{"formula": "CaMn2O4", "sg": "No. 15", "xc": "revTPSS", "magnetic moment per formula unit [μB]": 0.00}